Computed values

Task: estimate the r²SCAN result for Ti3AgN in Pm-3m, cubic.
Answer: EFG V_zz (N) 0.02 ×10²¹ V/m²

Task: estimate the r²SCAN result for Sc2HfIr9 in P4/mmm, tetragonal.
Answer: Sc 3d partial density of states at the Fermi level per eV per Sc atom 0.63, Hf 5d partial density of states at the Fermi level per eV per Hf atom 0.53 and Ir 5d partial density of states at the Fermi level per eV per Ir atom 0.93

Q: What does r²SCAN + spin-orbit coupling give for electrons in BaHgS2 in Pmc21?
A: The S (600 K, doping 1e+18 cm⁻³) is -472 μV K⁻¹, the S (600 K, doping 1e+19 cm⁻³) is -278 μV K⁻¹ and the S (600 K, doping 1e+20 cm⁻³) is -111 μV K⁻¹.

Q: What does r²SCAN+rVV10 with HSE06 band edges give for indium arsenide (110) on KHgF3(110)?
A: The valence band offset ΔE_v (positive if lower in KHgF3) is 0.938 eV and the conduction band offset ΔE_c (positive if lower in KHgF3) is -0.938 eV.

Q: What does r²SCAN shifted to the HSE06 gap give for SrThV2O8 in I-4m2, tetragonal?
A: The refractive index extrapolated to infinite wavelength is 2.00, the optical permittivity ε_opt is 3.99, the optical constant n at 589 nm is 2.05, the long-wavelength birefringence is 0.165, the optical anisotropy Δn (589 nm) is 0.179 and the V-number is 27.

Q: What does r²SCAN give for Na on Zn's site next to interstitial Zn in wurtzite ZnO in P63mc (remark: Na_Zn–Zn_i(+1) has rearranged away from the named sites; a level of Na_Zn may be missing)?
A: The E_b (positive = bound) for (Na_{Zn}–Zn_{i})^+1 formed from Na_{Zn}^-1 + Zn_{i}^+2 is 2.22 eV.

Q: What does r²SCAN+rVV10 give for tantalum monoboride (010)/titanium nitride (100)?
A: The interfacial work of separation is 2.81 J/m2, the shortest film–substrate distance is 2.25 angstrom and the contact potential is 1.68 eV.

Q: What does PBEsol+U give for Sr4TiRuO8 in Cmmm, orthorhombic?
A: The optical permittivity ε_opt is 5.44, the phonon contribution to the static permittivity is 23.4, the optical refractive index is 2.33, the linear birefringence is 0.077, the electronic zero-frequency reflectivity R(0) is 0.160 and the high-frequency polarizability α_∞ is 26.9 Å³ per formula unit.

Q: What does r²SCAN+rVV10 give for RbPaF6 in Cmme, orthorhombic?
A: The EFG V_zz (Rb) is -1.31 ×10²¹ V/m², the electric field gradient asymmetry η at the rubidium nucleus is 0.53, the magnitude of the Rb quadrupole coupling constant is 4.22 MHz, the highest-frequency Rb NQR line is 2.20 MHz, the EFG V_zz (Pa) is -34.4 ×10²¹ V/m² and the electric field gradient asymmetry η at the protactinium nucleus is 0.51.

Q: What does r²SCAN+rVV10 give for the (0 1 1) Ta3N surface in Immm, orthorhombic?
A: The surface energy γ is 3.2 J/m2.

Task: estimate the HSE06 result for Tm5(BO3)2F9 in C2/c, monoclinic (remark: 4f levels left out).
Answer: calculated minimum direct energy gap 8.14 eV

Task: estimate the r²SCAN result for CuGaSTe in I212121, orthorhombic (in the CuAlSTe lattice) (remark: doubtful).
Answer: average high-frequency dielectric constant 9.725 and long-wavelength index of refraction (isotropic average) 3.119

Q: What does r²SCAN with HSE06 band edges give for a Na_{i} center in Na3As in P63/mmc, hexagonal (defect formation energy minimized over growth conditions)?
A: The defect formation enthalpy with the Fermi energy at midgap is -0.13 eV.

Q: What does r²SCAN shifted to the HSE06 gap give for Sr4Cu2WMoO12 in P4/m?
A: The refractive index extrapolated to infinite wavelength is 2.18, the optical permittivity ε_opt is 4.74, the optical constant n at 589 nm is 2.26, the long-wavelength birefringence is 0.186, the optical anisotropy Δn (589 nm) is 0.239 and the V-number is 19.

Q: What does r²SCAN give for CaAuInGa in C2/m?
A: The wavelength at the reflectance minimum is 540 nm and the minimum reflectance of the dip is 56 %.

Q: What does r²SCAN+rVV10 shifted to the HSE06 gap give for NaCeP2Se6 in P21/c?
A: The refractive index at 589 nm for light polarized along b is 2.47, the refractive index at 589 nm for light polarized at 11° to a is 2.47 and the n (λ = 589 nm, E at 10° to c) is 2.58.